Computed values

| Compound | Space group | Method | Conventional cell volume (Z = 2) [Å³] |
|---|---|---|---|
| ZnMoO4 | P2/c | r2SCAN+U | 130.8 |